First-principles data

Formula	Space group	Case	Functional	Remark	Result
As₄BeCdGe₂	No. 121	start: HSE06	GW (G₀W₀@HSE06)	-	calculated E_g 0.36 eV
ScSbTe	Pnma	-	HSE06 hybrid DFT	-	calculated minimum vertical gap between the valence and conduction bands 0.77 eV
FrYS2	R-3m	-	r2SCAN+rVV10	-	⟨V_Bader⟩(Fr) 37.9 Å3; ⟨V_Bader⟩(Y) 14.8 Å3; ⟨V_Bader⟩(S) 32.5 Å3
Pt₃Ta	No. 59	-	r2SCAN meta-GGA	-	square root of the per-axis mean-square displacement (MSD) of Ta at 0 K 0.028 Å; square root of the per-axis mean-square displacement (MSD) of Pt at 0 K 0.028 Å
Ba₂GaLaTe₅	No. 36	-	r2SCAN+rVV10	-	E above hull 13 meV/atom; cohesion energy 4.27 eV/atom; volumetric mass density 5.64 g/cm^3; heat of formation with spin-orbit effects included -1.575 eV/atom
As₄Ga₂MgSi	No. 121	CB electrons	HSE06 with spin–orbit coupling	-	maximum S²σ/τ at room temperature 5.7 ×10¹⁰ W/(m K² s); maximum S²σ/τ at 600 K 24 ×10¹⁰ W/(m K² s); maximum S²σ/τ at 900 K 53 ×10¹⁰ W/(m K² s)
Ca₃Mg₅O₂₄Si₈	No. 1	-	r2SCAN with spin–orbit coupling	-	spin-orbit-induced spin splitting in the valence band 1 meV; SOC-induced conduction-band spin splitting 0.00 meV
As₂SbTe₃Y₆	No. 12	-	r2SCAN+rVV10	-	Fermi-level density of states g(E_F) in the presence of SOC 0.34 per eV per atom
Pb₂PtZr₅	No. 140	-	r2SCAN meta-GGA	-	cell volume per atom 22.2 Å^3/atom
1L WS₂ on a Cu(110) electrode	-	-	r2SCAN+rVV10	-	unrelaxed W_sep 0.946 J m⁻²; monolayer–substrate separation 2.22 Å; WF of the contact 4.48 eV; vacuum level change (sheet-covered minus bare surface) -0.0609 eV
a-BC (atomic ratio B:C = 52:48, 2.981 g/cm3)	-	-	r2SCAN+rVV10	a learned potential made the glass; the glass is under strong stress	pressure 24.1 GPa
ZrPt2S2Te4	P3m1	neutral Te-on-Zr antisite, 36-atom cell	MS0	-	average DOS within approximately ±0.4 eV of the Fermi level 0.380 states/eV per atom
B₄Mn₂Ta	No. 71	-	r2SCAN meta-GGA	-	⟨q_Bader⟩(Ta) 1.61 e; ⟨q_Bader⟩(Mn) 0.72 e; ⟨q_Bader⟩(B) -0.76 e
amorphous SiO2–Al2O3 (93 mol% SiO2, 7 mol% Al2O3)	-	-	r2SCAN+rVV10	a learned potential made the glass; the cells have voids	vibrational specific heat (harmonic, T = 500 K) 0.974 J/g·K; vibrational specific heat (harmonic, T = 600 K) 1.04 J/g·K
Ag4V2O7	Pbca	-	DFT (PBEsol)	it relaxed far from the starting structure	cell length a 11.059 Å; unit cell dimension b 14.171 Å; length of lattice vector c 18.625 Å
Cs3Rb3CdBr8	R-3m	-	r2SCAN+rVV10	-	cell volume per atom 44.1 Å^3/atom
Fe₂MoTa₃	No. 123	-	r2SCAN meta-GGA	-	imaginary dielectric function ε_2 (interband only) at 3 eV 19; imaginary dielectric function ε_2 (interband only) at 5 eV 16
Al₂Au₃Ga	No. 11	-	r2SCAN meta-GGA	-	dip position in the reflection spectrum 620 nm; reflectance at the dip 62 %
Ba2AsTe4	P21/m	-	HSE06 hybrid DFT	-	calculated E_g 0.00 eV
BaCsO₄P	No. 62	-	r2SCAN meta-GGA	-	electric field gradient V_zz at Cs 4.74 ×10²¹ V/m²; cesium electric field gradient (EFG) asymmetry parameter 0.49; unsigned quadrupole coupling constant (QCC) of Cs 0.393 MHz; highest nuclear quadrupole resonance frequency of cesium 0.082 MHz; electric field gradient V_zz at Ba -9.91 ×10²¹ V/m²; barium electric field gradient (EFG) asymmetry parameter 0.42
Cu₇Pd₅	No. 12	-	r2SCAN meta-GGA	-	imaginary dielectric function ε_2 (interband only) at 0.5 eV 44; imaginary dielectric function ε_2 (interband only) at 0.75 eV 32; imaginary dielectric function ε_2 (interband only) at 1 eV 32; imaginary dielectric function ε_2 (interband only) at 1.25 eV 28; imaginary dielectric function ε_2 (interband only) at 1.5 eV 24; imaginary dielectric function ε_2 (interband only) at 2 eV 16
HfZrO4	Cmmm	(110) surface, ending in O over Zr, from the bulk band edges	HSE06 hybrid DFT	-	surface electron affinity (EA) 3.28 eV
GaOSbSr	No. 186	-	r2SCAN shifted to the HSE06 gap	-	long-wavelength limit of the optical refractive index n_∞ 2.80; clamped-ion dielectric permittivity ε(∞) 7.86; refractive index n (λ = 589 nm) 3.59; double refraction at long wavelengths 0.615; 589 nm birefringence 1.506; energy at which direct absorption first reaches 1 per micrometre 2.06 eV
Hf6VSb2	P-62m	-	r2SCAN meta-GGA	-	E_form -0.37 eV/atom
Zr3NiO	Cmcm	-	r2SCAN meta-GGA	-	root-mean-square displacement of zirconium atoms along a at 298 K 0.066 Å; root-mean-square displacement of zirconium atoms along b at 298 K 0.072 Å; root-mean-square displacement of zirconium along the c axis at 298 K 0.068 Å; root-mean-square displacement of nickel atoms along a at 298 K 0.114 Å; root-mean-square displacement of nickel atoms along b at 298 K 0.078 Å; root-mean-square displacement of nickel along the c axis at 298 K 0.083 Å
SSe₂Y₂	No. 63	-	r2SCAN meta-GGA	-	heat capacity per unit mass at constant volume and 298 K 0.321 J/g·K
NH4PO2N2H4	P21/c	-	r2SCAN+rVV10	-	m_e* 0.52 m_e
Sr2Ag2TeSeF2	P4mm	-	r2SCAN meta-GGA	-	static relative permittivity 14.2
Al2SbAs	I-42d	Sb vacancy	r2SCAN+rVV10 with HSE06 band edges	further charges may be stable	(3+/+) charge transition level above the VBM 0.08 eV; (3+/+) charge transition level below the CBM 1.75 eV; (+/−) charge transition level above the VBM 0.94 eV; (+/−) charge transition level below the CBM 0.89 eV; (−/2−) charge transition level above the VBM 1.72 eV; (−/2−) charge transition level below the CBM 0.11 eV
Sc4SiSe3	I4/mmm	(001) surface, ending in Sc over 2 Se	r2SCAN meta-GGA	-	E_vac − E_F 2.99 eV
Ge₃SSe₂	No. 38	+0.8% biaxial strain parallel to (001)	r2SCAN-L	-	average DOS within approximately ±0.2 eV of the Fermi level 0.066 states/eV per atom
Ag₂BaCa₂Ga₂	No. 166	-	PET-OMat-S (machine-learned potential)	-	bulk modulus B_0 31 GPa